First-principles data

## Be$_{5}$B$_{12}$ (space group P1)
r2SCANh results
magnetic moment: 0.00 μB per formula unit

## Re$_{2}$La$_{3}$O$_{10}$ (space group C2/m)
r²SCAN results
remark: the magnetic order is undecided
magnetic moment: 1.00 μB/formula unit